Computed values

compound, space group, method, result
Co2GaRe, No. 225, MACE-MPA-0 (machine-learned potential), cell volume 199.8 Å³; number of atoms in the cell 16
O5SnW, No. 38, DFT (LDA), unit cell volume 192.6 Å³; number of atoms in the cell 14